| Compound | Space group | Functional | Average effective mass of holes [mₑ] |
|---|---|---|---|
| NaAgGaAlO4 | P21 | r2SCAN+rVV10, averaged at 300 K | 4.53 |